Computed values

Heusler SnTiRu2 was studied in BEEF-vdW, where its cell volume (Z = 4) equals 251.2 Å³. Within r2SCAN+rVV10, Rb4Sn3I12 (R-3) is found to have a cell volume (hexagonal axes) of 2481 Å³ and a number of formula units Z of 3. RuTa (Pmma, #51) was studied in DFT (r2SCAN), where its cell volume equals 188.8 Å³ and its number of formula units Z equals 6. Mn5Na4O12 (C2, #5) was studied in DFT (r2SCAN), where its cell volume (Z = 2) equals 462.8 Å³. CdSr2S3 (P-3m1, #164) was studied in r2SCAN+rVV10, where its cell volume equals 147.3 Å³, its number of formula units Z equals 1 and its volume per atom equals 24.55 Å³. Mg2NiO3 (Immm) was studied in SevenNet-0 (machine-learned potential), where its cell volume equals 114.3 Å³ and its number of formula units Z equals 2. Within r2SCAN+U+rVV10, Mn2MgTeCl4 (P-3m1, #164) is found to have a cell volume (8 atoms) of 187.2 Å³ and a volume per atom of 23.40 Å³. L12 Ni3Fe (Pm-3m, #221) was studied in DFT (r2SCAN), where its cell volume (Z = 1) equals 43.40 Å³ and its volume per atom equals 10.85 Å³.